Computed values

r2SCAN predicts that Ir3 Pt1 Sn4 [No. 146] has a magnetic moment of 0.00 μB per formula unit.
r2SCAN+U predicts that Mg3 Mn1 Ni3 O8 [No. 12] has a magnetic moment of 1.00 μB per formula unit.
r2SCAN gives N4 Sc2 Zr3 [No. 164] (remark: the magnetic order is undecided) a net moment of 0.41 μB/formula unit.
r2SCAN gives Cu1 Ni4 Zr1 [No. 216] a total spin moment per formula unit of 0.00 μB.
r2SCAN+rVV10 gives Hf2 O6 Rb1 Y1 [No. 11] a total magnetic moment of 0.00 μB/formula unit.
r2SCAN+U gives Ag1 Fe5 O8 [No. 166] a net moment of 5.00 μB/formula unit.
HSE06 gives Mn2 Se1 Te1 [No. 59] (remark: not the ground state) a net moment of 10.0 μB per formula unit.
r2SCAN+rVV10 gives F7 Sn1 Tl1 [No. 4] a net moment of 0.00 μB per formula unit.